La2GeBi (space group Cmcm) by r²SCAN+rVV10 -> cell volume V (16 atoms) 509.3 Å³
Cd4SiS6 (space group Cc) by AM05 -> cell volume V 1011 Å³, number of formula units Z 4, volume per atom 22.98 Å³
KNa(IO3)2 (space group R3) by DFT-r2SCAN -> cell volume V (hexagonal axes) 510.9 Å³, number of atoms in the cell 30
TlPb2O2Br (space group P21/m) by HSE06+D3 -> cell volume V (Z = 2) 283.9 Å³
V4InC2As (space group P-6m2) by WC -> cell volume V 99.17 Å³, number of atoms in the cell 8
HfZr3Al4N8 (space group P-3m1) by PET-OMat-S (machine-learned potential) -> cell volume V 169.7 Å³, number of formula units Z 1
Cs8Lu3Al5O16 (space group P21) by DFT-r2SCAN -> cell volume V (Z = 2) 1212 Å³
InVO4 (space group Pnc2) by DFT-r2SCAN -> cell volume V 136.7 Å³, number of atoms in the cell 12